HSE06+D3 gives rock salt calcium sulfide [Fm-3m, no. 225] a unit cell volume (8 atoms) of 176.3 Å³.

r²SCAN+rVV10 gives NiPd3Cu2Sn2 [Pmmm] a cell volume V (16 atoms) of 233.8 Å³.

r²SCAN+U+rVV10 predicts that LiV5Cl12 [C2/m, no. 12] has a unit cell volume (Z = 2) of 768.2 Å³.

r2SCAN predicts that TiPdSb [F-43m] has a volume of the unit cell of 241.3 Å³ and a number of atoms in the cell of 12.

PET-OMat-S (machine-learned potential) predicts that HfV2H4 [I4_1/a, no. 88] has a unit-cell volume (Z = 4) of 229.4 Å³.

r²SCAN+D4 predicts that Cs2SO4 [Pnma] has a volume of the unit cell (Z = 4) of 559.7 Å³.

PBEsol gives Cr3MnAs4 [P2/m, no. 10] a cell volume of 121.4 Å³ and a number of atoms in the cell of 8.

r2SCAN gives Pt9B [P-31m, no. 162] a volume of the conventional unit cell (Z = 1) of 146.6 Å³ and a volume per atom of 14.66 Å³.

PBEsol predicts that TiRh2Ga [P4/mmm, no. 123] has a unit cell volume of 55.70 Å³, a number of formula units Z of 1 and a volume per atom of 13.93 Å³.

PBEsol predicts that Sr4Mg4Si3Ge [Pm, no. 6] has a cell volume V of 297.1 Å³, a number of atoms in the cell of 12 and a volume per atom of 24.76 Å³.

EAM (force field) gives Ti2CoCu [P4/nmm, no. 129] a volume of the unit cell of 116.2 Å³ and a number of atoms in the cell of 8.

r2SCAN predicts that TaVN2 [P-6m2] has a unit cell volume of 38.46 Å³, a number of atoms in the cell of 4 and a volume per atom of 9.615 Å³.

r2SCAN predicts that Hf5Ge3B [P6_3/mcm, no. 193] has a unit cell volume (Z = 2) of 310.3 Å³.

CAM-B3LYP gives SrZrO3 [Pnma] a cell volume of 277.6 Å³ and a number of atoms in the cell of 20.

r²SCAN+rVV10 predicts that KSnBr3 [P21/m] has a unit cell volume of 332.1 Å³ and a number of atoms in the cell of 10.

HSE06+D3 predicts that rhombohedral potassium iodate [R3m, no. 160] has a volume of the unit cell (hexagonal axes) of 254.7 Å³ and a number of atoms in the cell of 15.

vdW-DF3-opt2 predicts that Zn2Sn2AsBiSb2 [C2] has a unit-cell volume of 493.8 Å³, a number of formula units Z of 2 and a volume per atom of 30.86 Å³.

PET-MAD-S 1.6 (machine-learned potential) gives rutile magnesium fluoride a cell volume V (6 atoms) of 64.79 Å³ and a volume per atom of 10.80 Å³.

PBEsol gives Zn5CdS4Te2 [Cm, no. 8] a unit-cell volume of 543.7 Å³ and a number of formula units Z of 2.

HSE06 gives In2AlGaP2Sb2 [Pm, no. 6] a cell volume V (8 atoms) of 217.1 Å³.

r2SCAN predicts that RbB3S5 [P1, no. 1] has a cell volume of 198.8 Å³ and a number of formula units Z of 1.

TM gives Al2Ga2PAsSb2 [Amm2] (remark: doubtful: the cell isn't fully relaxed) a cell volume V of 396.8 Å³, a number of formula units Z of 2 and a volume per atom of 24.80 Å³.

r2SCAN predicts that lithium niobate-type magnesium titanate has a volume of the conventional unit cell (hexagonal axes) of 305.4 Å³ and a number of formula units Z of 6.

r2SCAN predicts that KAlSe2O8 [C2/m, no. 12] has a unit-cell volume of 340.9 Å³ and a number of atoms in the cell of 24.

r2SCAN gives Ti4VGa3 [I4/mmm] a volume of the conventional unit cell of 245.3 Å³ and a number of formula units Z of 2.

BEEF-vdW predicts that magnesium molybdate (MgMoO4) [P-42_1m, no. 113] has a volume of the unit cell of 136.9 Å³ and a number of formula units Z of 2.

r2SCAN predicts that In6NP4As [R3, no. 146] has a cell volume (hexagonal axes) of 866.8 Å³ and a number of atoms in the cell of 36.

PBEsol predicts that rutile tungsten dioxide [P4_2/mnm, no. 136] has a conventional cell volume of 66.01 Å³ and a number of formula units Z of 2.

MACE-MPA-0+D3(BJ) (machine-learned potential) predicts that W2S2SeTe [P3m1] has a cell volume of 121.3 Å³, a number of formula units Z of 1 and a volume per atom of 20.22 Å³.

PBEsol gives PdGaSn [F-43m, no. 216] a unit cell volume (Z = 4) of 236.6 Å³.

r2SCAN gives Hf5CrSb2 [I4/mcm, no. 140] a unit cell volume of 666.6 Å³ and a number of formula units Z of 4.

PBEsol gives SrWGaO5 [C2/c] a volume of the unit cell of 426.2 Å³ and a number of atoms in the cell of 32.